DFT results

According to r2SCAN with spin–orbit coupling, AgCuS (space group Cmcm) (remark: The undoped crystal's own electrons and holes change the coefficient by 10 μV/K or more up to 10¹⁹ per cm³ at 600 K and up to 10²⁰ at 900 K, and the second set's often at heavier doping and lower temperature too. Those values, of which some even have their sign reversed, hang on the gap, and on giving electrons and holes the same relaxation time. r2SCAN usually makes a gap too narrow. HSE06 gives these bands a gap of 1.04 eV) has an intrinsic a-axis conductivity normalised by the relaxation time τ at 300 K of 0.0013 ×10¹⁸ per Ω m s, an intrinsic a-axis conductivity normalised by the relaxation time τ at 600 K of 0.20 ×10¹⁸ per Ω m s, an intrinsic a-axis conductivity normalised by the relaxation time τ at 900 K of 1.5 ×10¹⁸ per Ω m s and a σ$_{b}$/τ (undoped, 900 K) of 0.86 ×10¹⁸ per Ω m s.

At the r2SCAN level, Y5Al3 (space group I4/mcm) shows a DOS(E$_{F}$) of 0.69 per eV per atom.

At the r2SCAN level, EuO$_{6}$Sr$_{2}$U (space group P2$_{1}$/c, #14) shows an atomic volume of 16 Å^3/atom.

According to r2SCAN+rVV10, Ag$_{2}$MgS$_{4}$Sb (space group I-4, #82) has an Ag 4d PDOS at E$_{F}$ (states/eV/Ag atom) of 0.073, a Sb 5s PDOS at E$_{F}$ (states/eV/Sb atom) of 0.43, a Sb 5p PDOS at E$_{F}$ (states/eV/Sb atom) of 0.007 and a S 3p PDOS at E$_{F}$ (states/eV/S atom) of 0.35.

At the HSE06 with spin–orbit coupling level, holes in GeHgTe (space group P3m1, #156) shows a thermoelectric power (TEP) at 900 K with doping of 1e+18 per cubic centimetre of -14 uV/K, a thermoelectric power (TEP) at 900 K with doping of 1e+19 per cubic centimetre of -14 uV/K, a thermoelectric power (TEP) at 900 K with doping of 1e+20 per cubic centimetre of -14 uV/K and a thermoelectric power (TEP) at 900 K with doping of 1e+21 per cubic centimetre of -11 uV/K.

At the r2SCAN level, Cr$_{4}$N$_{3}$Ta$_{2}$Zn$_{3}$ (space group C2/c, #15) shows a net magnetization of 0.0 μ_B/atom.

According to r2SCAN, gurimite (Ba$_{3}$O$_{8}$V$_{2}$) has a Fröhlich α (electrons) of 7.19, an α$_{h}$ of 7.88 and an average LO phonon energy of 34 meV.

According to r2SCAN, O$_{64}$PSr$_{24}$V$_{15}$ (space group R3m, #160) has a mass density of 4.48 g cm⁻³, an energy relative to competing phases of 1 meV/atom and an atomization energy per atom of 6.00 eV/atom.

At the HISS level, GaInSrZn$_{2}$ (space group Imm2, #44) shows a calculated bandgap of 0.0 eV.

According to r2SCAN+rVV10 and r2SCAN, anti-Ruddlesden-Popper Sr4Sb2O (space group I4/mmm) has a frequency ω of the strongest infrared-active mode of 308 1/cm, an intensity of the strongest IR band of 1412 km/mol, a total integrated IR intensity of 2963 km/mol and an ω$_{LO}$,max of 348 1/cm.

According to r2SCAN+rVV10, cubic CuAu$_{3}$(110)/orthorhombic Bi$_{2}$S$_{3}$(100) has a smallest cross-interface atomic separation of 2.23 angstrom.

At the r2SCAN+rVV10 level, S$_{3}$Zr (space group Cmcm, #63) shows a ⟨q$_{Bader}$⟩(Zr) of 2.12 e and a ⟨q$_{Bader}$⟩(S) of -0.71 e.

According to r2SCAN, CaO$_{6}$TeV (space group P-31c, #163) has a net magnetization of 0.0 μ_B/atom.

According to r2SCAN, PdVZr$_{2}$ (space group P4/mmm, #123) has a hyperbolic bandwidth of 0.00 eV and an average interband dielectric loss factor ε″ over the 800–2500 nm band of 47.

According to r2SCAN, Al$_{3}$Ca$_{3}$IrSi$_{2}$ (space group P-62m, #189) has a reflectivity at 450 nm of 44 %, a reflectivity at 550 nm of 49 %, a reflectivity at 633 nm of 47 % and a reflectivity at 650 nm of 47 %.

According to r2SCAN, Rb2C9 (space group P6/mmm) has an atomic volume of 13 Å^3/atom.

According to HSE06, CoRh$_{2}$Se$_{4}$ (space group Fd-3m, #227) has a calculated bandgap of 1.2 eV.

According to r2SCAN, CoMo$_{4}$Ta$_{5}$ (space group P4/mmm, #123) has a real relative permittivity (n² − k²) at 633 nm of -0.64 and an optical dielectric constant (imaginary part, 633 nm) of 21.

At the PBEsol level, Cu$_{3}$InSe$_{4}$Sr (space group Ama2, #40) shows a directionally averaged hole effective mass (harmonic mean) of 0.485 m_0.

According to r2SCAN, MgZn4Se2Te3 (space group R3m) (+2% uniaxial strain along [11-20]) has an electron effective mass m* of 0.14 m_0.

According to r2SCAN shifted to the HSE06 gap with spin–orbit coupling, HgAlTeI (space group P3m1) has a calculated onset energy in excess of the band gap E$_{g}$ of 0.35 eV, a threshold energy for direct absorption of 10 per micrometer of 2.94 eV, a direct optical absorption coefficient α at λ = 589 nm of 0.00 per μm and a limiting efficiency of a 0.5-micrometre-thick solar cell based on the direct absorption spectrum of 9.9 %.

According to r2SCAN, RbAg3Cd(CN)6 (space group P312) has a highest linear electro-optical (Pockels) coefficient of 0.43 pm/V, a maximum electro-optic figure of merit n³r of 1.96 pm/V and a maximum electro-optic figure of merit n³r/ε (ε along the field) of 0.41 pm/V.

According to r2SCAN, the (110) surface of Hf3O3N2 (space group Cmcm) (ending in 2 N over O, from the bulk band edges) has a surface electron affinity (EA) of 2.1 eV.

According to r2SCAN+rVV10, Cs$_{4}$CuRbSb$_{2}$ (space group R-3m, #166) has a DOS effective mass m$_{d}$* of the conduction band of 0.24 m_0, an effective density of states in the conduction band at 300 K of 2.9e+18 cm⁻³, a splitting between the lowest and second-lowest conduction bands of 0.49 eV, an effective mass of a hole (m*$_{h}$) of 1.2 m_0, an effective hole mass for density of states calculations of 2.4 m_0 and a hole effective density of states (Nv) at 300 K of 9.3e+19 cm⁻³.